Q: What does r2SCAN give for orthorhombic Fe-Al compound FeAl2 [Fddd, orthorhombic] (spin polarisation off)?
A: The crystallographic density D_x is 4.85 g/cm³ and the cohesive energy is 4.13 eV/atom.

Q: What does r2SCAN+rVV10 with HSE06 band edges give for a S vacancy in orthorhombic K2AgSbS4 [Pnn2, orthorhombic] (4c site (0.22, 0.58, 0.64), most favorable growth conditions for this defect) (remark: further charges may be stable)?
A: The formation energy at the VBM for charge state 0 is 0.69 eV.

Task: estimate the r2SCAN+rVV10 result for Mg2CdSe3 [Cc].
Answer: elastic constant C11 78.5 GPa, elastic constant C12 40.5 GPa, elastic constant C13 35.7 GPa, elastic constant C22 78.7 GPa, elastic constant C23 35.7 GPa and elastic constant C33 83.8 GPa

Task: estimate the DD-r2SCANH result for RbCl3 [R-3m] (on the lattice of KCl3).
Answer: calculated lowest direct band-gap energy E_dir 6.173 eV

Q: What does SevenNet-0+D3(BJ) (machine-learned potential) give for trigonal Be3PbS3Se [P3m1, trigonal]?
A: The lowest q = 0 optical phonon frequency ν_opt (minus sign if imaginary) is 25.76 1/cm.

Q: What does r2SCAN with HSE06 band edges give for H in an interstitial position in 2H delafossite CuAlO2 (in the growth regime where the defect forms most readily)?
A: The formation energy at the VBM for charge state 0 is 1.83 eV and the formation energy at the VBM for charge state -1 is 4.30 eV.

Task: estimate the r2SCAN result for cubic Y-Au-Sn compound YAu2Sn [Fm-3m, cubic].
Answer: Bader volume averaged over Y sites 14.6 Å3, Bader volume averaged over Au sites 24.8 Å3 and Bader volume averaged over Sn sites 21.5 Å3

Task: estimate the HISS result for the (100) surface of orthorhombic ZnInNO [Pca21, orthorhombic] (5.9-Å-thick slab).
Answer: surface ionization energy 6.1 eV

Q: What does r2SCAN give for monoclinic hafnium tantalum nitride (HfTa3N6) [P21/m, monoclinic]?
A: The bulk elastic modulus is 300 GPa.

Task: estimate the HSE06 result for substitutional Ba on the Zr site in monoclinic ZrO2.
Answer: μ_spin(q = -2) 0 μB

Task: estimate the r2SCAN result for orthorhombic Co-Rh-Ir compound CoRh2Ir2 [Immm, orthorhombic].
Answer: principal component of the electric field gradient at the cobalt site 2.17 ×10²¹ V/m², magnitude of the Co quadrupole coupling constant 22.0 MHz, frequency of the uppermost Co NQR line 4.63 MHz and principal component of the electric field gradient at the rhodium site 1.16 ×10²¹ V/m²

Task: estimate the r2SCAN result for the largely disordered HfTl/a-ZrO2 interface, with 4.5 O/nm² at the interface (remark: a learned potential made the glass; this method failed its lab check).
Answer: metal gate effective work function 3.596 eV

Task: estimate the RPA, on RPBE's structures result for the (001) surface of orthorhombic Mg-Nb-Rh-Ga compound Mg4NbRh4Ga [Amm2, orthorhombic].
Answer: CO adsorption energy (RPA) -0.29 eV

Task: estimate the HSE06 result for a random solid solution of BN1−xPx (x = 0.125) [P63/mmc, hexagonal] (remark: The cell didn't keep the structure that is given, since its atoms moved up to 1.7 Å from their sites, so its values are those of a distorted form).
Answer: calculated E_gap with SO coupling 4.47 eV

Task: estimate the r2SCAN+U result for cubic yttrium nickel cobalt oxide (YNi3Co4O12) [Im-3, cubic].
Answer: crystallographic density D_x 6.40 g/cm³

Task: estimate the r2SCAN+rVV10 result for cubic Cs2GeCl6 [Fm-3m, cubic].
Answer: energy above the hull (EAH) 0.0 meV/atom, cohesive energy 3.24 eV/atom and crystallographic density D_x 3.50 g/cm³
As measured, it has a density of 3.45 g/cm³ ((NH4)2PtCl6 type, single crystal).

Task: estimate the r2SCAN+rVV10 result for a face-centered cubic Ag(111)/tetragonal Nb5Te4(110) junction, coincidence cell 2.
Answer: ideal work of separation 1.11 J/m², d_min (film–substrate) 2.73 angstrom and ΔΦ (Ag relative to Nb5Te4) 0.481 eV

Task: estimate the r2SCAN with HSE06 band edges result for the O self-interstitial in monoclinic RbTaO3.
Answer: (+2/+1) defect level above the top of the valence band 0.51 eV, (+2/+1) defect level below the bottom of the conduction band 4.62 eV, (+1/0) defect level above the top of the valence band 1.09 eV, (+1/0) defect level below the bottom of the conduction band 4.04 eV, (0/-2) defect level above the top of the valence band 2.79 eV and (0/-2) defect level below the bottom of the conduction band 2.34 eV

Task: estimate the r2SCAN result for rhombohedral Ba-Pt-Au-Zn compound Ba6PtAu2Zn [R3, rhombohedral].
Answer: Bader volume averaged over Ba sites 39.7 Å3, Bader volume averaged over Pt sites 47.0 Å3, Bader volume averaged over Au sites 49.5 Å3 and Bader volume averaged over Zn sites 54.5 Å3

Q: What does r2SCAN give for tetragonal lanthanum rhodium germanide (LaRhGe3) [I4mm, tetragonal]?
A: The formation energy per atom is -0.8 eV/atom.

Task: estimate the r2SCAN result for melt-quenched amorphous Zr77Ni9P8Ta6 (remark: a learned potential made the glass; not converged).
Answer: thermoelectric power (TEP) at room temperature 2.6 μV/K

Q: What does r2SCAN give for monoclinic Ca-Ag-Au compound Ca6AgAu3 [P21/m, monoclinic]?
A: The average Ca Bader charge is 1.30 e, the average Ag Bader charge is -1.72 e and the average Au Bader charge is -2.03 e.

Q: What does r2SCAN give for hexagonal neodymium copper silicide (NdCuSi) [P63/mmc, hexagonal]?
A: The wavelength of the reflectance dip is 480 nm and the dip reflectivity R_dip is 28 %.

Task: estimate the HSE06+BSE result for CaO2 [Pna21] (-2% biaxial strain in the (001) plane).
Answer: binding energy E_b of the lowest-energy direct exciton 2.531 eV, excitation energy of the lowest-lying bright excitonic state 5.122 eV and refractive index n at 589 nm with electron-hole interaction 1.873
As measured, unstrained CaO2 (tetragonal, I4/mmm) has a refractive index of 1.895 (at 589 nm).